[r²SCAN] Ba3Zn3(TeO6)(PO4)2 (P321, No. 150) (remark: signs depend on the cell's orientation): piezoelectric stress constant (e11) = -0.45 C m⁻², piezoelectric stress constant (e14) = -0.02 C m⁻²
[r²SCAN] LuY7O12 (I212121, No. 24) (remark: signs depend on the cell's orientation): piezoelectric stress constant (e14) = 0.00 C m⁻², piezoelectric stress constant (e25) = 0.01 C m⁻², piezoelectric stress constant (e36) = 0.02 C m⁻²
[r²SCAN] BaSc2O(BO3)2 (R32) (remark: signs depend on the cell's orientation): piezoelectric stress constant (e11) = 0.29 C m⁻², piezoelectric stress constant (e14) = -0.09 C m⁻²
[r²SCAN+rVV10 and r²SCAN] Ga2Te2S (Imm2, No. 44) (remark: signs depend on the cell's orientation): piezoelectric stress constant (e15) = 0.20 C m⁻², piezoelectric stress constant (e24) = 0.32 C m⁻², piezoelectric stress constant (e31) = 0.13 C m⁻², piezoelectric stress constant (e32) = 0.02 C m⁻², piezoelectric stress constant (e33) = 0.14 C m⁻²
[r²SCAN+U and HSE06] Mn(AsF6)2 (manganese(II) hexafluoroarsenate) (I-42d, No. 122) (remark: signs depend on the cell's orientation): piezoelectric stress constant (e14) = 0.02 C m⁻², piezoelectric stress constant (e36) = -0.03 C m⁻²
[r²SCAN+U and HSE06] CuAl2CrTi2S8 (Cm, No. 8) (remark: signs depend on the cell's orientation): piezoelectric stress constant (e11) = 0.16 C m⁻², piezoelectric stress constant (e12) = -0.05 C m⁻², piezoelectric stress constant (e13) = 0.00 C m⁻², piezoelectric stress constant (e15) = 0.09 C m⁻², piezoelectric stress constant (e24) = 0.01 C m⁻², piezoelectric stress constant (e26) = -0.21 C m⁻²
[r²SCAN] NaH2PO4·2H2O (P212121, No. 19) (remark: signs depend on the cell's orientation): piezoelectric stress constant (e14) = -0.02 C m⁻², piezoelectric stress constant (e25) = -0.07 C m⁻², piezoelectric stress constant (e36) = -0.03 C m⁻²
[r²SCAN] Ag4CdSi2S7 (Cc, No. 9) (remark: signs depend on the cell's orientation): piezoelectric stress constant (e31) = 0.16 C m⁻², piezoelectric stress constant (e32) = -0.20 C m⁻², piezoelectric stress constant (e33) = -0.23 C m⁻², piezoelectric stress constant (e35) = 0.30 C m⁻²
[r²SCAN] RuGe4P4 (P1, No. 1) (remark: signs depend on the cell's orientation): piezoelectric stress constant (e31) = 0.00 C m⁻², piezoelectric stress constant (e32) = -0.01 C m⁻², piezoelectric stress constant (e33) = 0.11 C m⁻², piezoelectric stress constant (e34) = 0.04 C m⁻², piezoelectric stress constant (e35) = -0.09 C m⁻², piezoelectric stress constant (e36) = 0.06 C m⁻²
[r²SCAN+rVV10 and r²SCAN] santite (KB5O6(OH)4·2H2O) (remark: signs depend on the cell's orientation): piezoelectric stress constant (e15) = -0.01 C m⁻², piezoelectric stress constant (e24) = -0.08 C m⁻², piezoelectric stress constant (e31) = -0.02 C m⁻², piezoelectric stress constant (e32) = -0.04 C m⁻², piezoelectric stress constant (e33) = 0.04 C m⁻²
[r²SCAN and PBEsol+U] Ca2MnAs2 (Cmc21, No. 36) (remark: signs depend on the cell's orientation): piezoelectric stress constant (e15) = -0.05 C m⁻², piezoelectric stress constant (e24) = -0.28 C m⁻², piezoelectric stress constant (e31) = 0.08 C m⁻², piezoelectric stress constant (e32) = -0.37 C m⁻², piezoelectric stress constant (e33) = 0.51 C m⁻²
[r²SCAN] Cu2SiSe3 (Cmc21, No. 36) (remark: signs depend on the cell's orientation): piezoelectric stress constant (e15) = 0.02 C m⁻², piezoelectric stress constant (e24) = 0.07 C m⁻², piezoelectric stress constant (e31) = 0.02 C m⁻², piezoelectric stress constant (e32) = -0.09 C m⁻², piezoelectric stress constant (e33) = -0.21 C m⁻²
[r²SCAN] SiC (carborundum) (P63mc, No. 186) (remark: signs depend on the cell's orientation): piezoelectric stress constant (e15) = 0.02 C m⁻², piezoelectric stress constant (e31) = -0.01 C m⁻², piezoelectric stress constant (e33) = 0.06 C m⁻²
[r²SCAN] MgSc2HfS6 (R3, No. 146) (remark: signs depend on the cell's orientation): piezoelectric stress constant (e11) = -0.06 C m⁻², piezoelectric stress constant (e14) = 0.16 C m⁻², piezoelectric stress constant (e15) = -0.18 C m⁻², piezoelectric stress constant (e22) = -0.08 C m⁻², piezoelectric stress constant (e31) = -0.25 C m⁻², piezoelectric stress constant (e33) = -0.20 C m⁻²
[r²SCAN+rVV10 and r²SCAN] MoO2Br2 (molybdenum dioxydibromide) (Cc, No. 9) (remark: signs depend on the cell's orientation): piezoelectric stress constant (e31) = -0.08 C m⁻², piezoelectric stress constant (e32) = 0.29 C m⁻², piezoelectric stress constant (e33) = -1.83 C m⁻², piezoelectric stress constant (e35) = 0.48 C m⁻²
[r²SCAN+U and HSE06] GaSnMoO6 (P42nm, No. 102) (remark: signs depend on the cell's orientation): piezoelectric stress constant (e15) = -0.26 C m⁻², piezoelectric stress constant (e31) = -0.10 C m⁻², piezoelectric stress constant (e33) = -0.17 C m⁻²
[r²SCAN] SrCaTi2O6 (Pmc21, No. 26) (remark: signs depend on the cell's orientation): piezoelectric stress constant (e15) = 6.35 C m⁻², piezoelectric stress constant (e24) = 5.95 C m⁻², piezoelectric stress constant (e31) = 0.83 C m⁻², piezoelectric stress constant (e32) = 4.07 C m⁻², piezoelectric stress constant (e33) = 6.11 C m⁻²
[r²SCAN+U+rVV10 and r²SCAN+U] NiO2 (nickel(IV) oxide) (P63mc, No. 186) (remark: signs depend on the cell's orientation): piezoelectric stress constant (e15) = 0.10 C m⁻², piezoelectric stress constant (e31) = 0.01 C m⁻², piezoelectric stress constant (e33) = 0.00 C m⁻²
[r²SCAN+U and HSE06] CaFe2F10 (Pc, No. 7) (remark: signs depend on the cell's orientation): piezoelectric stress constant (e11) = 0.13 C m⁻², piezoelectric stress constant (e12) = 0.01 C m⁻², piezoelectric stress constant (e13) = 0.06 C m⁻², piezoelectric stress constant (e15) = -0.03 C m⁻², piezoelectric stress constant (e24) = -0.03 C m⁻², piezoelectric stress constant (e26) = -0.06 C m⁻²
[r²SCAN+rVV10 and r²SCAN] Ga2AlAsTe3 (Cm, No. 8) (remark: signs depend on the cell's orientation): piezoelectric stress constant (e11) = -0.14 C m⁻², piezoelectric stress constant (e12) = -0.13 C m⁻², piezoelectric stress constant (e13) = 0.02 C m⁻², piezoelectric stress constant (e15) = -0.15 C m⁻², piezoelectric stress constant (e24) = -0.06 C m⁻², piezoelectric stress constant (e26) = -0.04 C m⁻²